First-principles data

When Sc3Zr (P63/mmc) is calculated with PBEsol, the spin polarisation of the current, negative for the minority spin is 0.0 % and the ratio of the highest to the middle plasma frequency is 1.7.
When Ti7C4O4 (P3m1, trigonal) is calculated with r2SCAN+rVV10, the spin polarisation of the current, negative for the minority spin is 0.0 %, the root-mean-square Fermi velocity is 3.85 10⁵ m/s, the lowest plasma frequency of any direction is 0.33 eV, the resistivity times mean free path is 15.7 10⁻¹⁶ Ω m², the resistivity times mean free path, along the best axis is 10.5 10⁻¹⁶ Ω m² and the highest plasma frequency of any direction is 4.42 eV.
We ran r²SCAN on Ru2VGa (P4/mmm, tetragonal) and found that its spin polarisation of the current, negative for the minority spin is 0.0 %, its lowest plasma frequency of any direction is 1.08 eV, its highest plasma frequency of any direction is 1.15 eV, its resistivity times mean free path is 112.4 10⁻¹⁶ Ω m², its resistivity times mean free path, along the best axis is 109.9 10⁻¹⁶ Ω m² and its resistivity times mean free path, along the worst axis is 113.7 10⁻¹⁶ Ω m².
We ran r²SCAN on LaW3O9 (P4/mmm, tetragonal) and found that its spin polarisation of the current, negative for the minority spin is 0.0 %, its lowest plasma frequency of any direction is 1.36 eV, its highest plasma frequency of any direction is 4.38 eV, its resistivity times mean free path is 20.5 10⁻¹⁶ Ω m², its resistivity times mean free path, along the best axis is 14.4 10⁻¹⁶ Ω m² and its resistivity times mean free path, along the worst axis is 131.7 10⁻¹⁶ Ω m².
We ran r2SCAN+rVV10 on ThPd2 (I4/mmm, tetragonal) and found that its spin polarisation of the current, negative for the minority spin is 0.0 %, its root-mean-square Fermi velocity is 6.85 10⁵ m/s, its lowest plasma frequency of any direction is 3.25 eV, its resistivity times mean free path is 15.9 10⁻¹⁶ Ω m², its resistivity times mean free path, along the best axis is 12.8 10⁻¹⁶ Ω m² and its resistivity times mean free path, along the worst axis is 30.8 10⁻¹⁶ Ω m².
When FeSi-type CoGe is calculated with r²SCAN, the spin polarisation of the current, negative for the minority spin is 0.0 %, the lowest plasma frequency of any direction is 0.95 eV, the highest plasma frequency of any direction is 0.95 eV, the resistivity times mean free path is 85.5 10⁻¹⁶ Ω m², the resistivity times mean free path, along the best axis is 85.5 10⁻¹⁶ Ω m² and the resistivity times mean free path, along the worst axis is 85.5 10⁻¹⁶ Ω m².
When BaNiPbSn3 (Cmcm, orthorhombic) is calculated with r²SCAN, the spin polarisation of the current, negative for the minority spin is 0.0 %, the lowest plasma frequency of any direction is 3.93 eV, the highest plasma frequency of any direction is 4.51 eV, the resistivity times mean free path is 17.3 10⁻¹⁶ Ω m², the resistivity times mean free path, along the best axis is 15.7 10⁻¹⁶ Ω m² and the resistivity times mean free path, along the worst axis is 19.8 10⁻¹⁶ Ω m².
We ran r²SCAN on CoNi4Ga6 (P4/mmm) and found that its spin polarisation of the current, negative for the minority spin is 0.0 %, its lowest plasma frequency of any direction is 5.12 eV, its highest plasma frequency of any direction is 5.59 eV, its resistivity times mean free path is 9.1 10⁻¹⁶ Ω m², its product of resistivity and mean free path along the best axis is 8.5 10⁻¹⁶ Ω m² and its resistivity times mean free path, along the worst axis is 10.6 10⁻¹⁶ Ω m².
When Y2SBr2 (R-3m, rhombohedral) is calculated with r2SCAN+rVV10, the spin polarisation of the current, negative for the minority spin is 0.0 %, the root-mean-square Fermi velocity is 4.34 10⁵ m/s, the lowest plasma frequency of any direction is 0.22 eV, the resistivity times mean free path is 39.1 10⁻¹⁶ Ω m², the resistivity times mean free path, along the best axis is 26.1 10⁻¹⁶ Ω m² and the highest plasma frequency of any direction is 3.11 eV.
When Y9Ir7 (R-3, rhombohedral) is calculated with r²SCAN, the spin polarisation of the current, negative for the minority spin is 0.0 %, the lowest plasma frequency of any direction is 2.85 eV, the highest plasma frequency of any direction is 2.93 eV, the resistivity times mean free path is 23.9 10⁻¹⁶ Ω m², the resistivity times mean free path, along the best axis is 23.7 10⁻¹⁶ Ω m² and the resistivity times mean free path, along the worst axis is 24.4 10⁻¹⁶ Ω m².
We ran r²SCAN on HfMoRh2Ge2 (P2_1/m, monoclinic) and found that its spin polarisation of the current, negative for the minority spin is 9 %, its lowest plasma frequency of any direction is 2.03 eV, its highest plasma frequency of any direction is 2.44 eV, its resistivity times mean free path is 25.6 10⁻¹⁶ Ω m², its resistivity times mean free path, along the best axis is 22.7 10⁻¹⁶ Ω m² and its resistivity times mean free path, along the worst axis is 31.6 10⁻¹⁶ Ω m².
When BiPt2O4 (I4_1/a, tetragonal) is calculated with r²SCAN, the spin polarisation of the current, negative for the minority spin is 0.0 %, the lowest plasma frequency of any direction is 0.63 eV, the highest plasma frequency of any direction is 3.03 eV, the resistivity times mean free path is 31.6 10⁻¹⁶ Ω m², the resistivity times mean free path, along the best axis is 22.6 10⁻¹⁶ Ω m² and the resistivity times mean free path, along the worst axis is 155.8 10⁻¹⁶ Ω m².
When Ni6HgIn5 (Pmmm) is calculated with r2SCAN+rVV10, the spin polarisation of the current, negative for the minority spin is 0.0 %, the root-mean-square Fermi velocity is 6.06 10⁵ m/s, the lowest plasma frequency of any direction is 3.08 eV, the resistivity times mean free path is 13.4 10⁻¹⁶ Ω m², the resistivity times mean free path, along the best axis is 6.7 10⁻¹⁶ Ω m² and the resistivity times mean free path, along the worst axis is 27.8 10⁻¹⁶ Ω m².
We ran r²SCAN on Sc3Ru3GeAs2 (P-62m, hexagonal) and found that its spin polarisation of the current, negative for the minority spin is 0.0 %.
When D0a TaNi3 is calculated with r²SCAN, the spin polarisation of the current, negative for the minority spin is 0.0 %, the lowest plasma frequency of any direction is 2.74 eV, the highest plasma frequency of any direction is 4.00 eV, the resistivity times mean free path is 13.8 10⁻¹⁶ Ω m², the resistivity times mean free path, along the best axis is 10.3 10⁻¹⁶ Ω m² and the resistivity times mean free path, along the worst axis is 24.8 10⁻¹⁶ Ω m².
We ran r²SCAN on Ir2MnGa (Fm-3m, cubic) and found that its spin polarisation of the current, negative for the minority spin is 0.0 %, its lowest plasma frequency of any direction is 4.51 eV, its highest plasma frequency of any direction is 4.51 eV, its resistivity times mean free path is 12.8 10⁻¹⁶ Ω m², its resistivity times mean free path, along the best axis is 12.8 10⁻¹⁶ Ω m² and its resistivity times mean free path, along the worst axis is 12.8 10⁻¹⁶ Ω m².
We ran r²SCAN on ZrB12 (Fm-3m) and found that its spin polarisation of the current, negative for the minority spin is 0.0 %, its lowest plasma frequency of any direction is 6.67 eV, its highest plasma frequency of any direction is 6.67 eV, its resistivity times mean free path is 13.1 10⁻¹⁶ Ω m², its resistivity times mean free path, along the best axis is 13.1 10⁻¹⁶ Ω m² and its resistivity times mean free path, along the worst axis is 13.1 10⁻¹⁶ Ω m².
When AuSe6Cl2 (P-1, triclinic) is calculated with r²SCAN, the spin polarisation of the current, negative for the minority spin is 0.0 %, the lowest plasma frequency of any direction is 0.55 eV, the highest plasma frequency in r2SCAN is 3.63 eV, the resistivity times mean free path is 49.2 10⁻¹⁶ Ω m², the resistivity times mean free path, along the best axis is 18.3 10⁻¹⁶ Ω m² and the resistivity times mean free path, along the worst axis is 537.4 10⁻¹⁶ Ω m².
When KZnSn (P6_3/mmc, hexagonal) is calculated with r2SCAN+rVV10, the spin polarisation of the current, negative for the minority spin is -28 %, the root-mean-square Fermi velocity is 6.56 10⁵ m/s, the lowest plasma frequency of any direction is 1.89 eV, the resistivity times mean free path is 22.3 10⁻¹⁶ Ω m², the resistivity times mean free path, along the best axis is 16.6 10⁻¹⁶ Ω m² and the resistivity times mean free path, along the worst axis is 71.7 10⁻¹⁶ Ω m².
When LiCaPdGe (Pnma) is calculated with r²SCAN, the spin polarisation of the current, negative for the minority spin is 0.0 %, the lowest plasma frequency of any direction is 1.41 eV, the highest plasma frequency of any direction is 4.96 eV, the resistivity times mean free path is 24.2 10⁻¹⁶ Ω m², the resistivity times mean free path, along the best axis is 12.2 10⁻¹⁶ Ω m² and the resistivity times mean free path, along the worst axis is 87.8 10⁻¹⁶ Ω m².
We ran r²SCAN on Ba3Ni2As2H4 (I4/mmm) and found that its spin polarisation of the current, negative for the minority spin is 0.0 %, its lowest plasma frequency of any direction is 0.16 eV, its highest plasma frequency of any direction is 3.68 eV, its resistivity times mean free path is 26.8 10⁻¹⁶ Ω m², its resistivity times mean free path, along the best axis is 17.9 10⁻¹⁶ Ω m² and its root-mean-square Fermi velocity is 4.81 10⁵ m/s.
When YOsB2 (Pnma, orthorhombic) is calculated with r²SCAN, the spin polarisation of the current, negative for the minority spin is 0.0 %, the lowest plasma frequency of any direction is 1.62 eV, the highest plasma frequency of any direction is 1.99 eV, the resistivity times mean free path is 33.7 10⁻¹⁶ Ω m², the resistivity times mean free path, along the best axis is 30.0 10⁻¹⁶ Ω m² and the resistivity times mean free path, along the worst axis is 39.0 10⁻¹⁶ Ω m².
We ran r²SCAN on Y2Pt2Ge3As (Immm, orthorhombic) and found that its spin polarisation of the current, negative for the minority spin is 0.0 %, its lowest plasma frequency of any direction is 1.44 eV, its highest plasma frequency of any direction is 4.36 eV, its resistivity times mean free path is 36.6 10⁻¹⁶ Ω m², its resistivity times mean free path, along the best axis is 17.7 10⁻¹⁶ Ω m² and its resistivity times mean free path, along the worst axis is 133.1 10⁻¹⁶ Ω m².
When Lu5Ir3 (P6_3/mcm, hexagonal) is calculated with r2SCAN+rVV10, the spin polarisation of the current, negative for the minority spin is 0.0 %, the root-mean-square Fermi velocity is 3.28 10⁵ m/s, the lowest plasma frequency of any direction is 2.43 eV, the resistivity times mean free path is 29.5 10⁻¹⁶ Ω m², the resistivity times mean free path, along the best axis is 26.1 10⁻¹⁶ Ω m² and the resistivity times mean free path, along the worst axis is 31.5 10⁻¹⁶ Ω m².
When MoPb12S2 (R3m, rhombohedral) is calculated with r2SCAN+rVV10, the spin polarisation of the current, negative for the minority spin is 0.0 %, the root-mean-square Fermi velocity is 10.56 10⁵ m/s, the lowest plasma frequency of any direction is 1.59 eV, the resistivity times mean free path is 12.0 10⁻¹⁶ Ω m², the resistivity times mean free path, along the best axis is 8.3 10⁻¹⁶ Ω m² and the resistivity times mean free path, along the worst axis is 112.8 10⁻¹⁶ Ω m².
When Y2CoRhB4 (Pmn2_1, orthorhombic) is calculated with r²SCAN, the spin polarisation of the current, negative for the minority spin is 0.0 %, the lowest plasma frequency of any direction is 0.87 eV, the highest plasma frequency of any direction is 1.05 eV, the resistivity times mean free path is 108.9 10⁻¹⁶ Ω m², the resistivity times mean free path, along the best axis is 99.6 10⁻¹⁶ Ω m² and the resistivity times mean free path, along the worst axis is 115.6 10⁻¹⁶ Ω m².
When Mg3Al6Pb2C5 (P-3m1, trigonal) is calculated with r2SCAN+rVV10, the spin polarisation of the current, negative for the minority spin is 0.0 %, the root-mean-square Fermi velocity is 13.05 10⁵ m/s, the lowest plasma frequency of any direction is 0.55 eV, the resistivity times mean free path is 26.9 10⁻¹⁶ Ω m², the resistivity times mean free path, along the best axis is 18.1 10⁻¹⁶ Ω m² and the highest plasma frequency of any direction is 6.20 eV.
When ScZr3Cd4 (Im-3m, cubic) is calculated with PBE, the spin polarisation of the current, negative for the minority spin is 0.0 %.
When ZrCuSiAs (P4/nmm, tetragonal) is calculated with r²SCAN, the spin polarisation of the current, negative for the minority spin is 0.0 %.